Computed values

Task: estimate the r2SCAN+rVV10 result for AgSn2GeAs4 (I-42m).
Answer: DOS near E_F (about ±0.4 eV) 0.342 states/eV per atom

Task: estimate the r2SCAN+rVV10 with HSE06 band edges result for C2/c Li3TaO4(001) on R-3m LiRhO2(10-14).
Answer: band offset VBM(film) − VBM(substrate) -1.90 eV and band offset CBM(film) − CBM(substrate) 0.878 eV

Q: What does r2SCAN give for Os2RbO6 (No. 227)?
A: The unscreened plasma frequency is 0.75 eV, the root-mean-square Fermi velocity is 1.28 ×10⁵ m/s and the λ × ρ_0 is 122 ×10⁻¹⁶ Ω m².

Task: estimate the r2SCAN+rVV10 result for C10H7N3O (No. 2).
Answer: electron occupation of the 2p subshell per nitrogen atom 3.7 and normalized first moment of the occupied N 2p projected density of states about the VBM -4.98 eV

Q: What does r2SCAN give for nickel sulphide (No. 176)?
A: The Bader partial charge averaged over Ni sites is 0.55 e and the Bader partial charge averaged over S sites is -0.55 e.

Task: estimate the r2SCAN+rVV10 result for CuCs2Se2 (No. 12).
Answer: atomic volume 33.3 Å3/atom

Q: What does r2SCAN+rVV10 give for Mn2LaBaSe5 (No. 123)?
A: The volume dependence of the magnetic moment, ∂ln m/∂ln V is 0.29 and the bulk modulus (K) is 50.0 GPa.

Q: What does r2SCAN give for InTaTi2 (No. 123)?
A: The Bader partial charge averaged over Ti sites is 0.91 e, the Bader partial charge averaged over Ta sites is -0.89 e and the Bader partial charge averaged over In sites is -0.93 e.

Q: What does r2SCAN give for In5MgCa6 (No. 65)?
A: The unscreened Drude plasma frequency ħω_p is 4.84 eV, the smallest eigenvalue of the unscreened plasma frequency tensor is 4.02 eV, the lowest plasmon energy is 10.53 eV, the quasi-static Q_LSPR (−ε_1/ε_2) at 633 nm is 0.38, the total solar absorptance of an opaque surface is 35 % and the light transmittance τ_v of a 10 nm layer is 30 %.

Task: estimate the r2SCAN+rVV10 result for La8P3OSe4 (No. 166).
Answer: minimum La–O interatomic distance 2.80 Å, minimum La–P interatomic distance 2.92 Å and minimum La–Se interatomic distance 3.05 Å

Task: estimate the r2SCAN+rVV10 result for NbAgBaSe4 (No. 11).
Answer: electron occupation of the 4d subshell per silver atom 9.8, normalized first moment of the occupied Ag 4d projected density of states about the VBM -3.51 eV, electron occupation of the 5p subshell per barium atom 6.0, normalized first moment of the occupied Ba 5p projected density of states about the VBM -13.12 eV, electron occupation of the 4d subshell per niobium atom 4.0 and electron occupation of the 4p subshell per selenium atom 4.7

Q: What does GFN1-xTB (tight binding) give for In3Al2P5 (Imm2)?
A: The incompressibility is 69 GPa.